DFT results

Crystal	Space group	System	Functional	Remark	Result
WVS2Se2	P3m1, #156	-	r2SCAN+D3(BJ)	-	V/N 19 Å3/atom
cubic Al<sub>2</sub>Ti<sub>3</sub>O	P4<sub>1</sub>32, no. 213	temperature: 300	Boltzmann equation in PBEsol	without scattering by electrons; metallic, and in good metals electrons carry most of the heat; the lattice part leaves out scattering by electrons, so may be too high	directionally averaged lattice thermal conductivity κ<sub>l</sub> at 300 K from the phonon BTE with PBEsol force constants 16.41 W/m·K; smallest eigenvalue of κ<sub>lat</sub> (PBEsol, phonon BTE, T = 300 K) 16.41 W/m·K; lattice thermal conductivity anisotropy κ<sub>max</sub>/κ<sub>min</sub> at 300 K (PBEsol, BTE) 1.00